DFT results

MACE-MPA-0 (machine-learned potential) run on trigonal AlCHfNb (space group P-3m1) finished: volume of the unit cell (Z = 2) = 125.6 Å³
SevenNet-0 (machine-learned potential) run on monoclinic GeNi6Sc2 (space group C2/m) finished: cell volume (18 atoms) = 244.3 Å³
r2SCAN run on rhombohedral Al4Pd3 (space group R-3m) finished: unit cell volume (hexagonal axes) = 322.1 Å³, number of atoms in the cell = 21
r2SCAN+rVV10 run on tetragonal C8CoRu3Sc4 (space group I-42m) finished: volume of the conventional unit cell (Z = 2) = 356.8 Å³
r2SCAN run on orthorhombic silver aluminium telluride (AgAlTe2) (space group Fdd2) finished: conventional cell volume = 981.8 Å³, number of formula units Z = 8
PET-MAD-S 1.6 (machine-learned potential) run on tetragonal AgTe2Tl (space group I-4m2) finished: conventional cell volume (Z = 2) = 235.7 Å³
r2SCAN run on monoclinic CoGe2Mn (space group P21) finished: unit-cell volume = 104.2 Å³, number of formula units Z = 2, volume per atom = 13.02 Å³
PBEsol run on tetragonal GaLiPdPt (space group P4mm) finished: conventional cell volume = 53.72 Å³, number of formula units Z = 1
AM05 run on orthorhombic Al4GaN5 (space group Immm) finished: volume of the conventional unit cell = 169.8 Å³, number of formula units Z = 2
r2SCAN run on cubic In2La6N (space group Fm-3m) finished: unit cell volume = 1092 Å³, number of atoms in the cell = 36
r2SCAN+U run on monoclinic CrF6Li2 (space group P21/c) finished: unit cell volume (18 atoms) = 183.6 Å³, volume per atom = 10.20 Å³
r2SCAN run on monoclinic Bi2O2S3Sr2 (space group C2/m) finished: unit cell volume = 412.5 Å³, number of formula units Z = 2, volume per atom = 22.92 Å³
PBE run on orthorhombic BC2CoMo3 (space group Cmcm) finished: volume of the conventional unit cell (Z = 4) = 280.3 Å³
r2SCAN run on tetragonal ordered Cd0.25Zn0.75Te (space group P-4m2) finished: unit cell volume = 241.2 Å³, number of atoms in the cell = 8
r2SCAN+rVV10 run on trigonal MoTc2 (space group P-3m1) finished: unit cell volume (Z = 1) = 44.10 Å³
rev-vdW-DF2 run on SnReTe4 (space group P-6m2) finished: cell volume V (6 atoms) = 170.6 Å³, volume per atom = 28.43 Å³